First-principles data

[hybrid DFT (HSE06)] SSb3Zr5 (space group P-31m): density of states within about 0.4 eV of the Fermi energy = 0.447 states/eV per atom
[DFT-LDA] B2GaMn5 (space group I4/mcm): density of states within about 0.4 eV of the Fermi energy = 0.949 states/eV per atom, spin polarization near the Fermi level = 27.59 %, maximum local spin moment = 1.748 μ_B
[DFT (r2SCAN)] nickel zinc oxide Ni4ZnO8 (space group R-3m) (remark: not the ground state; doubtful: the average over energy may be far from the value at the Fermi level itself, and can even change the other way): density of states within about 0.4 eV of the Fermi energy = 0.261 states/eV per atom, spin polarization near the Fermi level = 10.60 %
[hybrid DFT (HSE06)] V3Cu2 (space group I4/mmm): density of states within about 0.4 eV of the Fermi energy = 0.501 states/eV per atom, ω_max(Γ) of the simulation cell = 322.4 cm-1
[r2SCAN+SOC] ZrNbSi2As2 (space group P4mm): density of states within about 0.4 eV of the Fermi energy = 0.264 states/eV per atom
[DFT (r2SCAN)] barium chromium indium oxide BaCr4InO7 (space group F-43m): density of states within about 0.4 eV of the Fermi energy = 0.477 states/eV per atom, spin polarization near the Fermi level = 99.04 %, maximum local spin moment = 3.013 μ_B
[hybrid DFT (HSE06)] Nb3In (space group Pm-3n), Hg substituting for In, 1 in 8: density of states within about 0.4 eV of the Fermi energy = 1.045 states/eV per atom
[DFT-LDA] ordered Hf0.25Zr0.75CoPdIn (space group P-43m), on the lattice of HfZr3Co4Ni4In4: density of states within about 0.4 eV of the Fermi energy = 0.767 states/eV per atom, spin polarization near the Fermi level = -6.62 %, maximum local spin moment = 0.458 μ_B
[DFT (r2SCAN)] MnFe2Sn3 (space group Cmmm): density of states within about 0.4 eV of the Fermi energy = 0.544 states/eV per atom, spin polarization near the Fermi level = -12.08 %, maximum local spin moment = 3.321 μ_B
[hybrid DFT (HSE06)] Zr3AgZn2 intermetallic (space group P4/mmm): density of states within about 0.4 eV of the Fermi energy = 0.524 states/eV per atom
[DFT (PBEsol)] Nb3Br8, W substituting for Nb in a sheet, 1 in 9 (remark: doubtful: the average over energy may be far from the value at the Fermi level itself, and can even change the other way): density of states within about 0.4 eV of the Fermi energy = 0.235 states/eV per atom
[DFT (r2SCAN)] U2RhCd8 (space group P4/mmm): density of states within about 0.4 eV of the Fermi energy = 0.930 states/eV per atom
[DFT-LDA] TiNbMo6 intermetallic (space group Amm2), neutral point defect Va_Mo (site 4 of 4), 32-atom cell: density of states within about 0.4 eV of the Fermi energy = 0.736 states/eV per atom
[rVV10] TiCu2Al3 (space group Pm): density of states within about 0.4 eV of the Fermi energy = 0.425 states/eV per atom
[DFT (r2SCAN)] strontium iridium palladium oxide Sr2IrPdO6 (space group P-1): density of states within about 0.4 eV of the Fermi energy = 0.178 states/eV per atom, spin polarization near the Fermi level = -18.61 %, maximum local spin moment = 1.215 μ_B
[hybrid DFT (HSE06)] barium zinc nitride Ba4Zn4N (space group I4/mmm), point defect K_Ba, 1 in 16: density of states within about 0.4 eV of the Fermi energy = 0.622 states/eV per atom